DFT results

r²SCAN run on Cr2Se3 (P-31c), at 600 K (remark: metallic, and in good metals electrons carry most of the heat; the lattice part leaves out scattering by electrons, so may be too high) finished: κL along a in a single 100 nm grain = 2.9 W/mK, lattice thermal conductivity κL of an individual 100 nm crystallite along the b axis = 2.9 W/mK, intragranular κ_lat along the c axis (grain size 100 nm) = 1.6 W/mK
r²SCAN run on VB2/AlGaN2(10-10) finished: interfacial energy γ = 2.02 J/m^2
HSE run on TiMoGeSi3 (C2) finished: theoretical band gap Eg = 0.00 eV
r2SCAN+rVV10 run on hexagonal Cu3Ga2P4 (P-6m2) finished: magnetic moment per atom = 0.00 μB/atom
HSE run on TlScF6 (R-3), at 20 GPa finished: theoretical band gap Eg = 6.29 eV
r²SCAN run on orthorhombic LiAlC (Pnma) finished: crystal density = 2.55 g/cm³, energy above the convex hull of competing phases = -60 meV per atom, E_coh = 4.50 eV atom⁻¹
HSE run on triclinic C17H11Cl2N3O (P-1) finished: theoretical direct gap Eg^dir = 3.19 eV, theoretical E_gap with SO coupling = 3.11 eV
r²SCAN run on Ho3Ir (Pnma) finished: DOS at EF = 0.85 per eV per atom
r²SCAN run on monoclinic Zn2Se3O8 (C2/c) (remark: elastically unstable) finished: elastic stiffness C44 = 11.5 GPa, elastic stiffness C55 = 31.4 GPa, elastic stiffness C66 = 2.9 GPa, elastic stiffness C15 = 2.0 GPa, elastic stiffness C25 = 1.2 GPa, elastic stiffness C35 = -1.2 GPa
r2SCAN + SOC run on tetragonal BaLa2PdO5 (P4/mbm), hole transport finished: thermopower S with 1e+18 carriers/cm³ at 600 K = 818 μV K⁻¹, thermopower S with 1e+19 carriers/cm³ at 600 K = 620 μV K⁻¹, thermopower S with 1e+20 carriers/cm³ at 600 K = 422 μV K⁻¹, thermopower S with 1e+21 carriers/cm³ at 600 K = 227 μV K⁻¹
r²SCAN run on a-Fe–Mo–B (68 at.% Fe, 10 at.% Mo and 22 at.% B) (remark: a learned potential made the glass) finished: mass per unit volume = 7.664 g/cm³, ⟨CN⟩ = 12.145, average distance between bonded atoms = 2.492 Å, ΔE_form = 0.065 eV atom⁻¹
r2SCAN and HSE06 run on K2CuP2O7 (P-421m) finished: frequency of the strongest IR mode = 1027 cm⁻¹, integrated intensity of the strongest infrared absorption band = 2611 km/mol, total infrared intensity = 7623 km/mol, highest polar longitudinal optical phonon frequency = 1244 cm⁻¹
r2SCAN + SOC run on tetragonal AgAlSnTe4 (I-4) (remark: The undoped crystal's own electrons and holes change the coefficient by 10 μV/K or more up to 10¹⁹ per cm³ at 900 K, and the second set's often at heavier doping and lower temperature too. Those values hang on the gap, and on giving electrons and holes the same relaxation time. r2SCAN usually makes a gap too narrow. HSE06 gives these bands a gap of 0.96 eV) finished: equilibrium electron-hole pair density of the undoped crystal at 300 K = 6.7e+13 cm⁻³, equilibrium electron-hole pair density of the undoped crystal at 600 K = 7.4e+16 cm⁻³, equilibrium electron-hole pair density of the undoped crystal at 900 K = 1.2e+18 cm⁻³
r2SCAN+rVV10 run on monoclinic Nb2PdSe2S4 (C2/m), (40-1) facet, terminated by S over S, Nb, Se and Pd finished: vacuum work function = 5.65 eV
r²SCAN run on tetragonal Na2PdH4 (I4/mmm) finished: highest polar longitudinal optical phonon frequency = 1679 cm⁻¹
r²SCAN run on orthorhombic Zr5Sn (Cmmm) finished: DOS at EF with SOC = 0.86 per eV per atom